Calculated properties

orthorhombic Zn4Ga5Al2 (space group Immm)
functional: DFT (r2SCAN)
optical absorption per unit volume of a small spherical particle in water between 400 and 700 nm: 3.6 μm²/μm³
optical absorption per unit volume of a small spherical particle in water between 700 and 1350 nm: 1.2 μm²/μm³